Simulation summary

We ran r²SCAN on LaPdPt2Sn3Y2 in Amm2, No. 38 and found that its conventional cell volume (18 atoms) is 404.3 Å³.
We ran r²SCAN on scheelite-type potassium periodate and found that its conventional cell volume is 411.8 Å³ and its number of formula units Z is 4.
When anatase (titania) is calculated with PET-OMAD-S (machine-learned potential), the conventional cell volume is 135.6 Å³, the number of formula units Z is 4 and the volume per atom is 11.30 Å³.
When Cd3HgS4 in P-43m is calculated with r²SCAN, the conventional cell volume (8 atoms) is 204.3 Å³ and the volume per atom is 25.54 Å³.
When CSi3 in P-4m2 is calculated with GFN1-xTB (tight binding), the conventional cell volume (4 atoms) is 64.13 Å³.
When AlYSn2 in I4/mmm is calculated with r²SCAN+D3(BJ)+SOC, the conventional cell volume (Z = 2) is 184.8 Å³.
When BaAgGa3 in I4mm is calculated with HSE06, the conventional cell volume is 232.9 Å³ and the number of atoms in the cell is 10.
When Ac4Co3GaO12 in P-1, No. 2 is calculated with r²SCAN+U, the conventional cell volume (Z = 2) is 493.2 Å³ and the volume per atom is 12.33 Å³.
We ran PET-MAD-S 1.6 (machine-learned potential) on InScO3 in P63/mmc and found that its conventional cell volume (Z = 2) is 127.7 Å³.
We ran PBE on simple cubic Ge in Pm-3m and found that its conventional cell volume (1 atom) is 20.18 Å³.
When C2TaY in P4/nmm, No. 129 is calculated with r²SCAN, the conventional cell volume (Z = 2) is 122.3 Å³ and the volume per atom is 15.29 Å³.
When CGeSi4 in P3m1, No. 156 is calculated with PET-OMAD-S (machine-learned potential), the conventional cell volume (6 atoms) is 101.7 Å³.
We ran LDA on Hg2La in P6/mmm, No. 191 and found that its conventional cell volume is 74.02 Å³, its number of formula units Z is 1 and its volume per atom is 24.67 Å³.
We ran r²SCAN+rVV10 on C5FeS5 in C2/c, No. 15 and found that its conventional cell volume is 987.9 Å³ and its number of atoms in the cell is 44.
When CoFe in Amm2, No. 38 is calculated with HSE12 (remark: doubtful: it relaxed to a cell whose proportions differ from the given one's by over 8%), the conventional cell volume is 153.7 Å³ and the number of formula units Z is 6.
We ran r²SCAN on W2TiC3 in Cm and found that its conventional cell volume (Z = 2) is 125.9 Å³.